DFT results

phonons at Γ and the response to a field (r²SCAN) predicts that ThIrSb (space group No. 216) (temperature: 900, bands: hse06, carriers: holes, doping: 19) has a static permittivity, as AMSET was given it of 28.1 and a polar phonon's effective energy of 13 meV.
phonons at Γ and the response to a field (r²SCAN+D4) gives As₂Te₂Se (space group No. 166) (temperature: 600, carriers: holes, doping: 19) a static permittivity, as AMSET was given it of 223.7 and a polar phonon's effective energy of 22 meV.
phonons at Γ and the response to a field (r²SCAN+rVV10) gives SrSn₄Te₅ (space group No. 79) (temperature: 600, bands: hse06, carriers: holes, doping: 19) a static permittivity, as AMSET was given it of 335.5 and a polar phonon's effective energy of 15 meV.
phonons at Γ and the response to a field (r²SCAN+rVV10) predicts that SnGeS₂ (space group No. 14) (temperature: 600, bands: hse06, carriers: electrons, doping: 19) has a static permittivity, as AMSET was given it of 24.9 and a polar phonon's effective energy of 30 meV.
phonons at Γ and the response to a field (r²SCAN+rVV10) predicts that ZrSe2 (space group P-3m1) (temperature: 300, bands: hse06, carriers: electrons, doping: 19) has a static permittivity, as AMSET was given it of 40.2 and a polar phonon's effective energy of 30 meV.
phonons at Γ and the response to a field (r²SCAN) predicts that Mg3ZnO4 (space group Pmn21) has a static permittivity, as AMSET was given it of 6.3 and a polar phonon's effective energy of 82 meV.
phonons at Γ and the response to a field (r²SCAN) predicts that SiC (space group R-3m) (temperature: 900, bands: hse06, carriers: holes, doping: 19) has a static permittivity, as AMSET was given it of 8.1 and a polar phonon's effective energy of 33 meV.
phonons at Γ and the response to a field (r²SCAN) predicts that CdZn3Se4 (space group Pmn21) has a static permittivity, as AMSET was given it of 9.5 and a polar phonon's effective energy of 29 meV.
phonons at Γ and the response to a field (r²SCAN+rVV10) predicts that Ge₅Te₄Se (space group No. 160) (temperature: 600, bands: hse06, carriers: electrons, doping: 19) has a static permittivity, as AMSET was given it of 90.1 and a polar phonon's effective energy of 20 meV.